Calculated properties

Formula; Symmetry; Theory; Remark; Formation energy per atom [eV/atom]
ZnIn6As4Se4; F-43m; r2SCAN+rVV10; -; -0.5
CaLaMn2O6; Pmn21; r2SCAN+U; -; -2.8
SnBiAs; C2/m; r2SCAN+rVV10; -; 0.0
V2FeCo; P4/mmm; rMS-RPBEl; doubtful: it includes the strain energy of another functional's geometry; -0.1
CaIn2As2O7; R32; MACE-MPA-0 (machine-learned potential); -; -1.7
Na5YbTaP4; Cc; DFT-r2SCAN; -; -0.8
Mg4ScAg; P4/mmm; DFT-r2SCAN; -; -0.1
Sr16Sc15SbO40; Cm; DFT-r2SCAN; -; -3.3
Y2RuAl; P4/mmm; MACE-MPA-0 (machine-learned potential); -; -0.4
La2Rh2Zn; P4/mbm; DFT-r2SCAN; -; -0.6
Mg3PdGa3Sn2; P-62m; DFT-r2SCAN; -; -0.2
GdZnInTe3; Cmcm; r2SCAN+rVV10; -; -0.9